Computed values

## Ga1 Ge2 Ni9 (space group P-3m1, trigonal)
HSE06 results
remark: doubtful
volume of the unit cell (Z = 1): 135.9 Å³

## 2H-CuAlO2
PBEsol results
cell volume V: 79.41 Å³
number of atoms in the cell: 8
volume per atom: 9.927 Å³

## Ag3In (space group Pmmn)
r2SCAN results
conventional cell volume: 147.1 Å³
number of atoms in the cell: 8

## Al1 Ga5 N3 Sb3 (space group R3, rhombohedral)
PBEsol results
conventional cell volume (hexagonal axes, Z = 3): 670.6 Å³

## T-YNbO4
MACE-MPA-0 (machine-learned potential) results
cell volume (24 atoms): 311.2 Å³
volume per atom: 12.97 Å³

## Al2 Ca1 Hg2 Mg1 (space group P-3m1, trigonal)
r2SCAN results
cell volume V: 130.7 Å³
number of atoms in the cell: 6

## Al1 Co1 Cu2 Ti1 (space group Cmcm, orthorhombic)
PBEsol results
volume of the conventional unit cell: 246.1 Å³
number of atoms in the cell: 20

## Mo4 V3 (space group I4/mmm, tetragonal)
r2SCAN results
cell volume V (Z = 2): 202.8 Å³
volume per atom: 14.49 Å³